First-principles data

| compound | space group | case | functional | remark | result | lab value |
|---|---|---|---|---|---|---|
| Y₂PtZn₃ | Pmm2 | - | r²SCAN | - | resistivity times mean free path along worst axis 16.6 ×10⁻¹⁶ Ω m² | - |
| Mg₂PdCu | P4/mmm | - | r²SCAN | - | interband ε2 (3 eV) 6.4; interband ε2 (5 eV) 3.6 | - |
| FeSi-type RuSi | P213 | interstitial Ga | the study of a defect (r²SCAN, against HSE06's band edges) | - | defect's formation energy in mid-gap, under the growth that favours it 5.28 eV; interstitial's formation energy in mid-gap, from its element 4.99 eV | - |
| Mg₅Ag₄Ge | P4/mmm | - | r²SCAN | - | states at the Fermi level per eV per atom of its element (Ag 4d) 0.025; states at the Fermi level per eV per atom of its element (Ge 4s) 0.052; states at the Fermi level per eV per atom of its element (Ge 4p) 0.42 | - |
| SrNi₂P₂ | I4/mmm | - | anisotropic Eliashberg theory in r²SCAN | - | superconducting temperature by anisotropic Eliashberg theory in r2SCAN 3.0 K | SrNi2P2 (phase not stated): superconducting temperature = 1.4 K (single crystal) |
| Mg₃PdGa₂Al₃ | P-62m | - | r²SCAN | - | energy of formation -0.3 eV per atom | - |
| P-3m1 CaMg2Bi2(0001) on Pm-3m BaSnO3(100), fit 2 | - | - | r²SCAN+rVV10 | - | work of separation 1.97 J/m²; shortest distance across 2.07 Å; interface dipole 0.274 eV | - |
| YNiSb(110) covered by In(001) | - | - | r²SCAN+rVV10 | - | shortest distance across 2.65 Å; interface dipole 0.528 eV | - |
| GaAl₂CrVSiO₁₂ | P-1 | - | r²SCAN | - | density 3.57 g/cm³; energy above competing phases 52 meV/atom; cohesive energy 5.70 eV/atom | - |
| Cu₂MgSiTe₃S | Cm | - | r²SCAN+SOC | The undoped crystal's own electrons and holes change the coefficient by 10 μV/K or more up to 10¹⁸ per cm³ at 900 K, and the second set's often at heavier doping and lower temperature too. Those values hang on the gap, and on giving electrons and holes the same relaxation time. r2SCAN usually makes a gap too narrow. HSE06 gives these bands a gap of 1.62 eV | undoped Seebeck coefficient with scattering by density of states (600 K) -473 μV/K; undoped Seebeck coefficient with scattering by density of states (900 K) -352 μV/K | - |
| Ba₆SbP₃ | P2₁/m | - | r²SCAN+rVV10 | - | rms displacement at 298 K (Ba, a) 0.130 Å; rms displacement at 298 K (Ba, b) 0.126 Å; rms displacement at 298 K (Ba, c) 0.125 Å; rms displacement at 298 K (Sb, a) 0.126 Å; rms displacement at 298 K (Sb, b) 0.113 Å; rms displacement at 298 K (Sb, c) 0.124 Å | - |
| Sc₅As₄S | Immm | - | r²SCAN | - | elastic constant (C44) 52.8 GPa; elastic constant (C55) 86.7 GPa; elastic constant (C66) 53.5 GPa | - |
| RbCr₄O₈ | I4/m | - | HSE06 | - | sizes of the largest moments within atomic spheres (Cr) 2.04 μB; sizes of the largest moments within atomic spheres (O) 0.21 μB | - |
| Sr₂Mg₂Al₁₅ | R-3m | - | r²SCAN | - | states at the Fermi level 0.34 per eV per atom | - |
| RhBiSe | P2₁3 | +3% (111) biaxial strain | SevenNet-l3i5 (machine-learned potential) | - | volume 22 Å³ per atom | - |
| Hg₂(AsO₄)F | C2/c | Gd atom occupying a Hg lattice site, 8f site at (0.05, 0.25, 0.49) | r²SCAN with HSE06 band edges | further charges may be stable; 4f levels left out | transition level above valence band (+1/0) 2.18 eV; transition level below conduction band (+1/0) 0.03 eV | - |